HfSeH2 (R3m) by HISS → conventional cell volume (hexagonal axes) 142.2 Å³, number of formula units Z 3
NaVO2 (C2/m) by MACE-MPA-0 (machine-learned potential) → conventional cell volume 89.78 Å³, number of formula units Z 2
cubic Laves phase SmRh2 by r2SCAN+rVV10 → conventional cell volume (24 atoms) 425.8 Å³
intermetallic UIrGa5 (P4/mmm) by DFT (PBEsol) → conventional cell volume 122.9 Å³, number of formula units Z 1, volume per atom 17.56 Å³
MnNiSn (F-43m) by DFT (PBEsol) → conventional cell volume (12 atoms) 193.7 Å³, volume per atom 16.15 Å³
bismuth vanadium oxide (BiVO4) (Amm2) by DFT (PBE) → conventional cell volume (Z = 6) 902.9 Å³
3R-CaSi2 by optB86b-vdW → conventional cell volume (hexagonal axes) 199.3 Å³, number of atoms in the cell 9, volume per atom 22.15 Å³
intermetallic CePuAl4 (F-43m) by r2SCAN meta-GGA → conventional cell volume 489.6 Å³, number of formula units Z 4
niobium molybdenum sulfide (NbMoS4) (P-6m2) by rev-vdW-DF2 → conventional cell volume 111.1 Å³, number of formula units Z 1
ordered Al0.5Ga0.5N (Pmma) by rev-vdW-DF2 → conventional cell volume 123.2 Å³, number of atoms in the cell 8
Al6P4SbAs (C222) by HSE06 hybrid DFT → conventional cell volume 532.9 Å³, number of formula units Z 2, volume per atom 22.20 Å³
TiWS2Te2 (P-6m2) by r2SCAN+rVV10 → conventional cell volume (6 atoms) 133.5 Å³
strontium indium nitride (SrInN) (P4/nmm) by WC → conventional cell volume 122.8 Å³, number of formula units Z 2
MgCd2STe2 (C2) by r2SCAN meta-GGA (remark: doubtful) → conventional cell volume (12 atoms) 334.0 Å³
Li3AsF6 (P-1) by r2SCAN meta-GGA → conventional cell volume 226.4 Å³, number of formula units Z 2, volume per atom 11.32 Å³
intermetallic Ru5Ni3 (Im-3m) by SevenNet-l3i5 (machine-learned potential) → conventional cell volume (Z = 2) 203.6 Å³, volume per atom 12.72 Å³